DFT results

Crystal	Symmetry	Theory	Remark	ΔE_RPA = E(FM) − E(lowest antiparallel order) [meV per magnetic atom]
Ba₂BiFeO₆	Fm-3m, #225	derived from the RPA on the spins' coupling (on r2SCAN+U's orbitals)	-	97
clinopyroxene CaNiGe₂O₆	-	derived from the RPA on the spins' coupling (on r2SCAN+U's orbitals)	too small to rank the orders	2